Simulation summary

| Formula | Space group | Functional | Result |
|---|---|---|---|
| Gd2AgSi3 | Imm2 | r2SCAN | per-atom electron population of the occupied Si(3p) states 3.0; occupied Si 3p band centre relative to EF -3.57 eV |
| GeTeSe | Pmm2, no. 25 | r²SCAN+rVV10 | layer exfoliation energy 22.9 meV/Å^2; exfoliation energy per atom 111 meV atom⁻¹; monolayer density of states at the Fermi level 0.29 per eV per atom; energy overlap between the valence and conduction bands of a single layer 0.08 eV; ΔV_vac across the monolayer 0.52 eV |